First-principles data

r2SCAN+rVV10 run on orthorhombic CuHg2AlTe4 [Pmn21, #31] finished: cell volume per atom = 30.6 Å³ per atom
r2SCAN+SOC run on MnSn2I6 [P-31m] finished: Mn orbital moment for magnetization along [0 1 0.13] = 0.020 μB
r2SCAN run on cubic Mo3Co3C [Fd-3m, #227] finished: formation energy = 0.00 eV per atom
r2SCAN run on monoclinic V2CoIrSi2 [Pm, #6] finished: bulk modulus B = 211 GPa
r2SCAN run on Na4Au2PBi [Amm2] finished: softest optical mode frequency at q = 0 (negative if unstable) = 40.06 1/cm
r2SCAN run on Y3Al5O12 garnet, calculated at 300 K finished: median free path of the heat carriers = 180 nm, median group velocity v_g of the heat carriers = 4.7 km/s, median relaxation time τ of the heat carriers = 26 ps
r2SCAN+U+rVV10 run on chalcophanite (ZnMn3O7·3H2O) finished: lattice vibrational free energy at 50 K = 148 meV/atom, lattice vibrational free energy at 100 K = 147 meV/atom, lattice vibrational free energy at 200 K = 142 meV/atom, lattice vibrational free energy at 298 K = 131 meV/atom, lattice vibrational free energy at 600 K = 70 meV/atom, lattice vibrational free energy at 1000 K = -58 meV/atom
r2SCAN run on monoclinic Mn13Pd7Zn [C2, #5] finished: theoretical density = 8.19 g/cm³, decomposition energy ΔE_d (compound minus competing phases) = 22 meV/atom, cohesive energy (E_coh) = 3.80 eV per atom, DOS at E_F = 0.49 per eV per atom
r2SCAN run on orthorhombic Y2InN [Cmcm, #63] finished: bulk modulus B = 92 GPa
r2SCAN run on orthorhombic YMg3Ga2 [Immm, #71] finished: interband imaginary permittivity ε″ at 3 eV = 14, interband imaginary permittivity ε″ at 5 eV = 4.7
MN15-L run on monoclinic In3GaTa4O16 [C2, #5] finished: harmonic average of the effective mass of holes over crystal directions = 2.088 m_e
HSE06+SOC run on triclinic C6H12O14P2Zn [P-1, #2], free holes (remark: The holes are so heavy that they may hop rather than move in bands, which the calculation assumes) finished: maximum power factor per unit relaxation time (PF/τ) at 300 K = 5.0 ×10¹⁰ W/(m K² s), maximum power factor per unit relaxation time (PF/τ) at 600 K = 6.0 ×10¹⁰ W/(m K² s), maximum power factor per unit relaxation time (PF/τ) at 900 K = 5.1 ×10¹⁰ W/(m K² s)
r2SCAN+U run on La2NiPt0.25Ti0.75O6 [P21/c, #14], randomly mixed alloy finished: mean Pt–O NN distance = 2.02 Å, mean Ti–O NN distance = 1.96 Å
r2SCAN run on tetragonal Cs2HgPdF6 [I4/mmm, #139] finished: hole effective mass in the ab plane = 4.4 m_e, hole eff. mass (c direction) = 3.0 m_e
r2SCAN with independent particles and HSE06's gap, at 589 nm run on tetragonal lanthanum oxyfluoride finished: refractive-index anisotropy Δn at 589 nm (when below the direct energy gap) = 0.046, sub-direct-gap refractive index n(589 nm) = 1.82
r2SCAN+rVV10 run on trigonal BSe (boron monoselenide) [P-3m1, #164] finished: computed minimum vertical gap between the valence and conduction bands = 3.28 eV